When Na2CrCl4 [P2_1/c] is calculated with r2SCAN+rVV10, the net magnetization is 0.00 Bohr magnetons per atom.

We ran r2SCAN on SrCa2Zr2O7 [Cmc2_1] and found that its net magnetization is 0.00 Bohr magnetons per atom.